We ran DFT-r2SCAN on hexagonal Zr₅SiBi₃ (P6₃/mcm) and found that its N(E_F) is 0.46 per eV per atom.
When orthorhombic Ag₂SF (Imma) is calculated with DFT-r2SCAN, the N(E_F) is 0.38 per eV per atom.
When Sr2MgAg3Ge4 (P-4m2) is calculated with DFT-r2SCAN, the N(E_F) is 0.37 per eV per atom.
We ran DFT-r2SCAN on Pd8Cu3Au8 (P-1) and found that its N(E_F) is 0.35 per eV per atom.
When monoclinic CoMn₂Se₄ (C2/m) is calculated with DFT-r2SCAN, the N(E_F) is 0.37 per eV per atom.
When cubic HfTiMoNi (F-43m) is calculated with DFT-r2SCAN, the N(E_F) is 0.47 per eV per atom.
When orthorhombic YPtGe (Pnma) is calculated with DFT-r2SCAN, the N(E_F) is 0.39 per eV per atom.
When tetragonal SrFeP (P4/nmm) is calculated with r2SCAN+rVV10, the N(E_F) is 0.46 per eV per atom.